DFT results

[r²SCAN] K2SrPuF8 (space group I-4m2): d_NN(Pu–F) = 2.28 Å, d_NN(Sr–F) = 2.52 Å, d_NN(K–F) = 2.63 Å
[r²SCAN] Cu4 Mg1 Y3 (space group R-3m): d_NN(Y–Cu) = 2.85 Å, d_NN(Mg–Cu) = 2.90 Å
[r²SCAN] Na2 Pd1 Se2 (space group Immm): d_NN(Pd–Se) = 2.48 Å, d_NN(Na–Se) = 3.06 Å
[r2SCAN+rVV10] FeH3C4PO4 (space group Cc): d_NN(C–O) = 1.15 Å, d_NN(H–P) = 1.40 Å, d_NN(Fe–C) = 1.76 Å
[r2SCAN+rVV10] Ba1 Bi1 Ga1 (space group P3m1): d_NN(Ga–Bi) = 2.91 Å, d_NN(Ba–Ga) = 3.28 Å
[r²SCAN] Al3 Au6 Sr1 (space group P1): d_NN(Au–Al) = 2.52 Å, d_NN(Sr–Au) = 3.06 Å
[r2SCAN+rVV10] C16H12Br2N4O2 (space group P-1): d_NN(H–O) = 1.01 Å, d_NN(C–H) = 1.08 Å, d_NN(N–N) = 1.25 Å, d_NN(C–O) = 1.33 Å, d_NN(C–N) = 1.34 Å, d_NN(C–C) = 1.38 Å
[r²SCAN] TiRuP (space group P-62m): d_NN(Ru–P) = 2.37 Å, d_NN(Ti–P) = 2.60 Å
[r²SCAN] In1 Ru1 Sc1 (space group I4mm): d_NN(Sc–Ru) = 2.74 Å, d_NN(Ru–In) = 2.85 Å
[r²SCAN] Mo1 Nb5 Sb2 (space group P-4m2): d_NN(Nb–Mo) = 2.62 Å, d_NN(Nb–Nb) = 2.62 Å, d_NN(Nb–Sb) = 2.93 Å
[r2SCAN+rVV10] Cu2 Hg1 Se2 Si1 Te2 (space group Fmm2): d_NN(Si–Se) = 2.31 Å, d_NN(Cu–Se) = 2.42 Å, d_NN(Si–Te) = 2.52 Å, d_NN(Hg–Te) = 2.76 Å
[r²SCAN] Au1 Cu4 Zr1 (space group F-43m): d_NN(Cu–Cu) = 2.44 Å, d_NN(Cu–Au) = 2.87 Å, d_NN(Zr–Cu) = 2.87 Å